[r2SCAN] Y2Ni2Zn (Immm): real relative permittivity (n² − k²) at 633 nm = -1.3, ε″(633 nm) = 19
[r2SCAN] orthorhombic Y2PdCu3 (Fmmm): real relative permittivity (n² − k²) at 633 nm = -8.6, ε″(633 nm) = 8.7
[r2SCAN] hexagonal Cu6AuZn (P-6m2): real relative permittivity (n² − k²) at 633 nm = -15, ε″(633 nm) = 12
[r2SCAN] cubic Sr3Ir4Sn4 (I-43m): real relative permittivity (n² − k²) at 633 nm = 6.0, ε″(633 nm) = 13
[r2SCAN] cubic AlTi7N8 (Fm-3m): real relative permittivity (n² − k²) at 633 nm = -7.9, ε″(633 nm) = 3.2
[r2SCAN] tetragonal Ca5Zn (P4/mmm): real relative permittivity (n² − k²) at 633 nm = -9.3, ε″(633 nm) = 4.6
[r2SCAN] tetragonal Fe2WAl (P4/mmm): real relative permittivity (n² − k²) at 633 nm = 5.3, ε″(633 nm) = 18
[r2SCAN] tetragonal EuCu6P2 (P4/mmm): real relative permittivity (n² − k²) at 633 nm = -3.2, ε″(633 nm) = 12